Computed values

1. film of Ir(100) [Fm3̄m] on SnF₃(100) [Fm3̄m]: r2SCAN+rVV10 (remark: this method failed a lab check: work of separation) ideal work of separation 0.550 J/m^2
2. R-3m CdCN2(01-12) on F-43m YNiSb(110): r2SCAN+rVV10 ideal work of separation 1.31 J/m^2, minimum distance across the interface d_min 2.11 Å, dipole-induced potential shift at the interface -0.177 eV
3. Fm-3m KCl(100) on Fm-3m CsF(100), fit 2: r2SCAN+rVV10 ideal work of separation 0.181 J/m^2, minimum distance across the interface d_min 2.81 Å, dipole-induced potential shift at the interface 0.677 eV
4. film of SrZrO₃(100) [Pm3̄m] on AlP(110) [F4̄3m]: r2SCAN+rVV10 ideal work of separation 1.24 J/m^2, minimum distance across the interface d_min 1.74 Å, dipole-induced potential shift at the interface -1.91 eV
5. film of RuO₂(100) [P4₂/mnm] on TaSe₃(001) [P2₁/m]: r2SCAN+rVV10 ideal work of separation 0.44 J/m^2, minimum distance across the interface d_min 1.89 Å, work function of RuO₂ minus that of TaSe₃ 0.21 eV
6. film of ZnCN₂(110) [I4̄2d] on Ga₂AsP(100) [P4̄m2] [zincblende (110)]: r2SCAN+rVV10 ideal work of separation 0.544 J/m^2, minimum distance across the interface d_min 2.03 Å, dipole-induced potential shift at the interface 0.231 eV
7. film of OsAl₂(001) [I4/mmm] on BaS(100) [Fm3̄m]: r2SCAN+rVV10 ideal work of separation 0.827 J/m^2, minimum distance across the interface d_min 2.49 Å, dipole-induced potential shift at the interface 1.49 eV
8. Pca21 HfO2(100) on I41/a CaMoO4(001): r2SCAN+rVV10 ideal work of separation 2.18 J/m^2, minimum distance across the interface d_min 2.24 Å, dipole-induced potential shift at the interface 0.663 eV
9. film of SiTe₂(101̄0) [P3̄m1] on LiH(100) [Fm3̄m]: r2SCAN+rVV10 (remark: this method failed a lab check: work of separation) ideal work of separation 0.155 J/m^2
10. film of Ni(100) [Fm3̄m] on MnF₂(100) [P4₂/mnm]: r2SCAN+rVV10 (remark: this method failed a lab check: work of separation) ideal work of separation 1.08 J/m^2
11. film of BaF₂(111) [Fm3̄m] on GeSb₂Te₄(0001) [R3̄m]: r2SCAN+rVV10 ideal work of separation 0.297 J/m^2, minimum distance across the interface d_min 3.49 Å, dipole-induced potential shift at the interface 0.0751 eV
12. R-3m PtCoO2(01-12) on I4/mmm Sr2ZnN2(110): r2SCAN+rVV10 (remark: this method failed a lab check: work of separation) ideal work of separation 1.58 J/m^2
13. film of YSi₂(001) [I4₁/amd] on Au(100) [Fm3̄m]: r2SCAN+rVV10 ideal work of separation 2.73 J/m^2, minimum distance across the interface d_min 2.34 Å, work function of YSi₂ minus that of Au -0.605 eV
14. film of SiS₂(010) [Ibam] on AlGaAs₂(001) [P4̄m2] [zincblende (100)]: r2SCAN+rVV10 ideal work of separation 0.305 J/m^2, minimum distance across the interface d_min 3.09 Å, dipole-induced potential shift at the interface -0.696 eV
15. Fm-3m InTe(100) on F-43m ZnSe(110): r2SCAN+rVV10 (remark: this method failed a lab check: work of separation) ideal work of separation 0.27 J/m^2
16. R-3m LiPb(11-20) on P-3m1 BaMg2As2(0001): r2SCAN+rVV10 (remark: this method failed a lab check: work of separation) ideal work of separation 0.70 J/m^2